{"formula": "YWN3", "sg": "R3c", "xc": "DD-PBE0+SOC", "computed energy band gap [eV]": 2.04}
{"formula": "Mg3In5", "sg": "I4/mmm", "xc": "r2SCAN+rVV10", "computed energy band gap [eV]": 0.00}
{"formula": "PbSi5C6", "sg": "C222", "xc": "GFN1-xTB (tight binding)", "computed energy band gap [eV]": 1.97}
{"formula": "C10H8Br2CdI2N2", "sg": "P21/c", "xc": "HSE06", "computed energy band gap [eV]": 3.65}